Calculated properties

Compound; Space group; Functional; Result
orthorhombic Ta2WGe2Si4; C222; DFT-LDA; volume of the conventional unit cell (18 atoms) 257.7 Å³
ellisite (Tl3AsS3); R3m; r2SCAN meta-GGA; volume of the conventional unit cell (hexagonal axes, 21 atoms) 580.2 Å³
orthorhombic SrGe6N8; Imm2; DFT (PBEsol); "volume of the conventional unit cell 407.1 Å³; number of formula units Z 2; volume per atom 13.57 Å³"
orthorhombic calcium metasilicate; Imma; DFT (PBEsol); volume of the conventional unit cell (Z = 4) 182.1 Å³
CuAl2PS2; I-4m2; DFT (PBEsol); "volume of the conventional unit cell 225.7 Å³; number of atoms in the cell 12"
orthorhombic PdTeSe; Pmn21; r2SCAN meta-GGA; "volume of the conventional unit cell 140.1 Å³; number of atoms in the cell 6"
rhombohedral BaPbScTaO6; R3m; r2SCAN meta-GGA; volume of the conventional unit cell (hexagonal axes, Z = 3) 414.9 Å³
tetragonal MoAl2 intermetallic; P4/mmm; r2SCAN+SOC; "volume of the conventional unit cell (Z = 1) 56.89 Å³; volume per atom 18.96 Å³"
orthorhombic zirconium nickel hydride (ZrNiH3); Cmcm; r2SCAN meta-GGA; "volume of the conventional unit cell 157.6 Å³; number of atoms in the cell 20; volume per atom 7.880 Å³"
monoclinic Sr2AgCd intermetallic; P21/m; WC; "volume of the conventional unit cell 251.8 Å³; number of formula units Z 2; volume per atom 31.48 Å³"
tetragonal Nb5W4 intermetallic; I4/mmm; MACE-MPA-0 (machine-learned potential); volume of the conventional unit cell (18 atoms) 309.3 Å³
orthorhombic gallium aluminum arsenide (GaAl2As3); Imm2; PET-MAD-S 1.6 (machine-learned potential); "volume of the conventional unit cell 274.7 Å³; number of atoms in the cell 12; volume per atom 22.90 Å³"
orthorhombic Hf6CuAg5 intermetallic; Cmm2; N12; "volume of the conventional unit cell 446.3 Å³; number of formula units Z 2"
GeTi2O6; C222; DFT (PBE); "volume of the conventional unit cell 346.2 Å³; number of atoms in the cell 18"
monoclinic HfTiS2Se2; Pm; PBE+D3(BJ); "volume of the conventional unit cell 126.9 Å³; number of formula units Z 1; volume per atom 21.15 Å³"
monoclinic TeSeO4; P21; r2SCAN+rVV10; "volume of the conventional unit cell 173.8 Å³; number of atoms in the cell 12"
orthorhombic aluminum niobium chloride (AlNbCl8); Cmcm; r2SCAN+rVV10; volume of the conventional unit cell (40 atoms) 1064 Å³
NbVS4; C2/m; rVV10; "volume of the conventional unit cell (24 atoms) 453.1 Å³; volume per atom 18.88 Å³"
Sr4Au7Sn9; P-4m2; r2SCAN meta-GGA; volume of the conventional unit cell (20 atoms) 515.2 Å³
scheelite-type sodium bismuth tungstate; I-4; r2SCAN0; volume of the conventional unit cell (Z = 2) 312.5 Å³
TiW3; Immm; DFT (PBEsol); "volume of the conventional unit cell 124.6 Å³; number of formula units Z 2"
monoclinic MnAu6Ag2 intermetallic; C2/m; DFT (PBEsol); "volume of the conventional unit cell 298.8 Å³; number of formula units Z 2"
tetragonal TaVMoGa4 intermetallic; I-4m2; HSE06 hybrid DFT; volume of the conventional unit cell (14 atoms) 210.9 Å³
trigonal IrSCl; P3m1; HSE06+D3; "volume of the conventional unit cell 59.16 Å³; number of formula units Z 1"